First-principles data

Ag₂CdSnTe₂SSe (P1, #1)
functional: mBJ
hole eff. mass (directional harmonic avg.): 0.349 m_e
median of the energy distribution of optical transitions: 4.528 eV

vanadium molybdenum silicide (V₃Mo₃Si₂) (R32, #155)
functional: vdW-DF3-opt2
computed E_gap: 0.00 eV

Pr-Ni compound PrNi₅ (P6/mmm, #191)
functional: B3LYP
T_D: 332 K
measured: Debye temperature 334 K (calorimetric)

C₅H₆N₂S₅ (P1̄, #2)
functional: GW (G0W0 from r2SCAN)
computed E_gap: 2.78 eV

indium chromium fluoride (InCrF₄) (C2/m, #12), absolute temperature 300 K
functional: r2SCAN+U+rVV10
wavenumber below which vibrational modes carry 50% of the heat current: 91 cm^-1
wavenumber below which vibrational modes carry 90% of the heat current: 478 cm^-1

In-Ga-Bi compound In₈GaBi₂ (C2/m, #12)
functional: r2SCAN
L*: 92
redness (a*): 0.00
CIELAB b*: 0.00
chroma in the CIE L*a*b* colour space: 0.00

Ba₃PbW₂O₆F₈ (P1, #1), using the Ba₃CaW₂O₆F₈ cell parameters
functional: mBJ
remark: doubtful
electron band mass: 2.38 m_e

SnS/HfSeS van der Waals heterostructure
functional: r2SCAN+rVV10
interfacial binding energy (E_b): 16.69 meV Å⁻²
interlayer distance: 3.276 angstrom
interface dipole: -0.23 eV

potassium cobalt fluoride (K₂Co₂F₇) (Ama2, #40)
functional: r2SCAN+U
magnetization M: 0.00 Bohr magnetons per atom

calcium iridium oxide (Ca₃IrO₆) (R3̄, #148), absolute temperature 600 K
functional: r2SCAN
lattice contribution to the thermal conductivity: 3.7 W m-1 K-1
lattice thermal conductivity κ_l in the absence of isotopic disorder: 3.7 W m-1 K-1
κ_ph with boundary scattering for 100 nm grains: 2.8 W m-1 K-1
thermal diffusivity α (lattice only): 1.3 mm²/s
isochoric heat capacity per unit volume: 2.80 MJ/(m³ K)
heat-capacity-weighted anharmonic linewidth-to-frequency ratio in percent: 3.5

Hf-Co-Al compound Hf₂Co₂Al (Immm, #71)
functional: r2SCAN
ΔE_f: -0.40 eV per atom

Mo-Cr-Ni compound MoCrNi₆ (P4/mmm, #123)
functional: r2SCAN
highest magnetic moment on any atom: 2.54 Bohr magnetons
volume magnetization μ_0M: 0.00 T
magnitude of the spin polarization at the Fermi level: 0.00 %
energy gain of the FM state over the most stable alternative spin configuration: -6 meV per magnetic atom

barium bismuth indium sulfide (Ba₂BiInS₅) (Cmc2₁, #36), Bi_In + In_Bi antisite pair, charge: 0
functional: r2SCAN+rVV10
ΔE for site exchange of a nearby atom pair: 0.76 eV

Mg₂Cd₂O₃(OH)₂ (P3̄m1, #164)
functional: r2SCAN+rVV10
effective hole mass parallel to the ab plane: 2.0 m_e

yttrium chromium protactinium oxide (YCrPaO₆) (P312, #149)
functional: r2SCAN
mean Y Bader volume: 12.1 Å^3
mean Cr Bader volume: 6.9 Å^3
mean Pa Bader volume: 16.1 Å^3
mean O Bader volume: 13.4 Å^3

palladium tantalum sulfide (PdTa₄S₈) (P6₃/mmc, #194)
functional: r2SCAN
Pd 4d projected DOS at the Fermi level (states/eV per Pd atom): 0.88
Ta 5d projected DOS at the Fermi level (states/eV per Ta atom): 0.76
S 3p projected DOS at the Fermi level (states/eV per S atom): 0.20